r²SCAN predicts that CeNi3 (space group No. 194) has a real part ε1 of the complex permittivity for 633 nm light of -4.4 and a dielectric loss factor ε″ at 633 nm wavelength of 31.
r2SCAN+DMFT at 600 K with a fixed double counting, paramagnetic gives FeGaAl (space group No. 107) (double counting: fixed, bands: r2scan, kelvin: 600) a band gap of the paramagnetic state from DMFT of 0.0 eV, a largest long-lived local moment along one axis in paramagnetic DMFT of 0.14 μB and a largest equal-time local moment along one axis in DMFT of 1.66 μB.
r2SCAN+U gives Ti5O8 (space group P1) a Pugh ratio (K/G) of 2.46, a P-wave velocity VP of 8.10 km/s, a transverse speed of sound of 4.16 km/s, a Debye velocity of 4.65 km/s, a Debye temperature θD of 625 K and a minimum lattice thermal conductivity κ_min of 1.9 W/mK.
GGA-PBEsol gives Ge replacing Si (GeSi) (site 2 of 2) in silicon dioxide (SiO2) (space group No. 9) (1 in 16) a substitution energy E_sub of 3.76 eV.